crystal; space group; theory; mean density of states in a window of roughly ±0.2 eV centred on EF [states/eV per atom]
TlCuMg4; I422, no. 97; LDA; 0.378